Q: What does r2SCAN give for Li2MgGa (P-43m, #215)?
A: The compression modulus is 37 GPa.

Task: estimate the r2SCAN result for SrPd4Ge12 (Im-3, #204).
Answer: compression modulus 98 GPa

Q: What does r2SCAN give for VFe6Al5 (P2/m, #10)?
A: The compression modulus is 115 GPa.

Task: estimate the r2SCAN result for In2GaF5 (P4/mmm).
Answer: compression modulus 29 GPa

In experiments on AlSb (F-43m), the bulk modulus is 58 GPa (zincblende).
Q: What does AFQMC give for aluminum antimonide?
A: The compression modulus is 61 GPa.

Q: What does r2SCAN give for Mn5Si3-type Zr5Si3 (P6_3/mcm, #193)?
A: The compression modulus is 133 GPa.

Q: What does PBEsol give for Mg2ScSbO6 (R3, #146)?
A: The compression modulus is 167 GPa.

Task: estimate the MACE-MPA-0 (machine-learned potential) result for FeCu4S4 (I-42m, #121).
Answer: compression modulus 65 GPa

Task: estimate the r2SCAN result for Ag2MgSiSeTe3 (Cm, #8).
Answer: compression modulus 45 GPa

Task: estimate the PBEsol result for Ge3TiO8 (P2/m, #10).
Answer: compression modulus 228 GPa

Task: estimate the EAM (force field) result for TaNi2Cu (I-4m2, #119).
Answer: compression modulus 198 GPa

As measured, TiNi (phase not stated) has a bulk modulus of 140 GPa.
Q: What does r2SCAN give for base-centered orthorhombic (BCO) nitinol?
A: The compression modulus is 168 GPa.

Q: What does r2SCAN give for GdRhTe (F-43m, #216)?
A: The compression modulus is 103 GPa.

Task: estimate the r²SCAN+U result for Cu2NiSiO5 (C2/c).
Answer: compression modulus 102 GPa

Q: What does PBEsol give for YZr2Cu (P4mm, #99)?
A: The compression modulus is 81 GPa.

Task: estimate the r2SCAN result for Zr5Ru4In (P4/mmm).
Answer: compression modulus 153 GPa